crystal & symmetry & case & theory & remark & result \\
\hline
CuAlS$_2$O$_8$ & #12 & mobile electrons & r2SCAN + SOC & - & highest power factor over relaxation time (300 K) 3.4 ×10¹⁰ W/(m K² s); highest power factor over relaxation time (600 K) 9.1 ×10¹⁰ W/(m K² s); highest power factor over relaxation time (900 K) 16 ×10¹⁰ W/(m K² s) \\
Ga$_2$Ti$_4$VTa & #139 & +2% biaxial (001) strain at constant perpendicular cell length & SevenNet-l3i5 (machine-learned potential) & doubtful: it relaxed to a cell whose proportions differ from the given one's by over 8% & energy relative to the unstrained cell 9.910 meV/atom; mean in-plane stress, positive in tension 4.715 GPa \\
HfTi2N3 & P21/m & - & DFT-HSE06 & - & formation energy -1.79 eV/atom \\
Ni2CuAl3 & P3m1 & - & MACE-MPA-0 (machine-learned potential) & - & bulk modulus 121 GPa \\
tetragonal BaSe$_3$(001)/rhombohedral NaHF$_2$(01$\bar{1}$2) stack & - & - & r2SCAN+rVV10 & - & work of separation 0.176 J/m²; shortest distance across 3.00 Å; interface dipole 0.0784 eV \\
VMnAs2 & P-3m1 & - & DFT-r2SCAN & - & log moment slope with log volume 1.07; hydrostatic bulk modulus 89.2 GPa \\
AuSrSi$_3$ & #42 & - & vdW-DF & - & volume 21.0 Å³/atom \\
BaIn2Se4 & Fddd & Ba vacancy, site 8b at 0.12 0.12 0.62 & r2SCAN+rVV10 with HSE06 band edges & - & unpaired electrons (charge +2) 0.00; unpaired electrons (charge 0) 0.00; unpaired electrons (charge -1) 1; unpaired electrons (charge -2) 0.00 \\